r²SCAN with HSE06 band edges predicts that the point defect Mg_Sc in zircon-type ScAsO₄ has an emission FWHM at room temperature for electron capture in charge state 0 of 0.75 eV.
r²SCAN with HSE06 band edges gives the point defect F_S in orthorhombic NbCu₃Se₂S₂ in Cmm2, no. 35 a FWHM at room temperature of the luminescence from hole capture by a centre of charge 0 of 0.32 eV.
r²SCAN+rVV10 with HSE06 band edges predicts that the point defect Sn_In in orthorhombic ordered In₀.₂Al₀.₈Sb in Imm2, no. 44 has a FWHM at room temperature of the luminescence from hole capture by a centre of charge 0 of 0.19 eV.
r²SCAN with HSE06 band edges predicts that the point defect V_O in Rh₂ZnO₄ spinel has a FWHM at room temperature of the luminescence from hole capture by a centre of charge -1 of 0.37 eV.
r²SCAN with HSE06 band edges gives the point defect Ni_Sc in cubic Sc₂Ni₂O₇ in Fd-3m, no. 227 an emission FWHM at room temperature for electron capture in charge state +1 of 0.33 eV.
r²SCAN with HSE06 band edges predicts that the point defect Ti_Ta in rhombohedral Nb₃TaLi₄O₁₂ in R3, no. 146 has an emission FWHM at room temperature for electron capture in charge state 0 of 0.67 eV.
r²SCAN with HSE06 band edges predicts that the point defect V_F in tetragonal CuSrSF in P4/nmm, no. 129 has a FWHM at room temperature of the luminescence from hole capture by a centre of charge 0 of 0.49 eV.
r²SCAN with HSE06 band edges gives Al on Hf's site in Sr6CaHf(BO3)6 in R-3 (remark: further charges may be stable) an emission FWHM at room temperature for electron capture in charge state 0 of 0.83 eV.
r²SCAN with HSE06 band edges predicts that the point defect O_N in orthorhombic WZn₃N₄ in Pmn2₁, no. 31 (on the 2a site, fractional coordinates 0, 0.83, 0.15) has a FWHM at room temperature of the luminescence from hole capture by a centre of charge 0 of 0.50 eV.
r²SCAN with HSE06 band edges predicts that the point defect Al_Ge in orthorhombic ordered Sn₀.₈₇₅Ge₀.₁₂₅O₂ in Immm, no. 71 (remark: further charges may be stable) has an emission FWHM at room temperature for electron capture in charge state 0 of 0.65 eV.
r²SCAN with HSE06 band edges predicts that C on O's site in ZnGaON in Pca21 has an emission FWHM at room temperature for electron capture in charge state +1 of 0.41 eV.
r²SCAN with HSE06 band edges gives In on S's site in Sc3InS6 in R3 (site 9b at 0.01 0.31 0.1) (remark: further charges may be stable) a FWHM at room temperature of the luminescence from hole capture by a centre of charge +2 of 0.38 eV.
r²SCAN with HSE06 band edges predicts that the point defect Pm_Ag in monoclinic Ag₂SiSe₃ in P2₁/c, no. 14 (4e site (0.27, 0.54, 0.76)) (remark: further charges may be stable) has a FWHM at room temperature of the luminescence from hole capture by a centre of charge 0 of 0.41 eV.
r²SCAN with HSE06 band edges predicts that the point defect Al_Ge in monoclinic Sr₂Ge₃O₈ in C2/m, no. 12 (Wyck. 4h, x/a = 0, y/b = 0.26, z/c = 0.5) has an emission FWHM at room temperature for electron capture in charge state 0 of 0.74 eV.
r²SCAN with HSE06 band edges predicts that the point defect Laᵢ in zircon-type VLaO₄ (remark: further charges may be stable) has a FWHM at room temperature of the luminescence from hole capture by a centre of charge +2 of 0.73 eV.
r²SCAN+rVV10 with HSE06 band edges predicts that the point defect Seᵢ in tetragonal In₂TeSe₂ in I4₁md, no. 109 (remark: further charges may be stable) has a FWHM at room temperature of the luminescence from hole capture by a centre of charge -2 of 0.33 eV.
r²SCAN with HSE06 band edges predicts that Te on In's site in Rb2In2(Te4O10)(TeO3)2 in P-1 (site 1f at 0.5 0 0.5) (remark: further charges may be stable) has an emission FWHM at room temperature for electron capture in charge state +3 of 0.69 eV.
r²SCAN with HSE06 band edges predicts that the point defect V_As in cubic ordered AlSb₀.₁₂₅As₀.₈₇₅ in F-43m, no. 216 (at (x, y, z) = (0.5, 0.25, 0.25), Wyckoff 24g) has a FWHM at room temperature of the luminescence from hole capture by a centre of charge 0 of 0.34 eV.
r²SCAN with HSE06 band edges gives Cu on Mg's site in MgO in Fm-3m a FWHM at room temperature of the luminescence from hole capture by a centre of charge -1 of 0.74 eV.
DD-RSH-CAM gives Mn on B's site in h-BN in P63/mmc a FWHM at room temperature of the luminescence from hole capture by a centre of charge -1 of 0.58 eV.
r²SCAN+rVV10 with HSE06 band edges predicts that As on In's site in chalcopyrite InAlAs2 in I-42d has an emission FWHM at room temperature for electron capture in charge state +1 of 0.24 eV.
r²SCAN with HSE06 band edges predicts that the point defect Si_Al in orthorhombic Al₄BaS₇ in Pmn2₁, no. 31 (at (0.12, 0.67, 0.4) on the 4b Wyckoff position) has a FWHM at room temperature of the luminescence from hole capture by a centre of charge 0 of 0.68 eV.